{"compound": "monoclinic AgPdAuSn4", "space_group": "P2/m, no. 10", "method": "r2SCAN", "volume of the unit cell [Å³]": 321.6, "number of atoms in the cell": 14, "volume per atom [Å³]": 22.97}
{"compound": "CuAl2-type Zr2Ni", "method": "SevenNet-0 (machine-learned potential)", "volume of the unit cell [Å³]": 222.8, "number of atoms in the cell": 12, "volume per atom [Å³]": 18.56}
{"compound": "tetragonal NiRu6Al", "space_group": "P4/mmm, no. 123", "method": "MACE-MPA-0 (machine-learned potential)", "volume of the unit cell [Å³]": 109.0, "number of atoms in the cell": 8, "volume per atom [Å³]": 13.62}
{"compound": "hexagonal Ti2Se", "space_group": "P6_3/mmc, no. 194", "method": "HSEsol", "volume of the unit cell [Å³]": 100.3, "number of formula units Z": 2}
{"compound": "monoclinic BiGaO3", "space_group": "Pm, no. 6", "method": "r2SCAN+rVV10", "volume of the unit cell (5 atoms) [Å³]": 64.20, "volume per atom [Å³]": 12.84}
{"compound": "monoclinic MgSbTe", "space_group": "Cm, no. 8", "method": "r2SCAN+rVV10", "volume of the unit cell [Å³]": 5058, "number of formula units Z": 52}
{"compound": "trigonal K2SiH6", "method": "r2SCAN", "volume of the unit cell [Å³]": 110.3, "number of atoms in the cell": 9}
{"compound": "orthorhombic LaCuO3", "space_group": "Ama2, no. 40", "method": "PBEsol", "volume of the unit cell [Å³]": 272.5, "number of formula units Z": 4}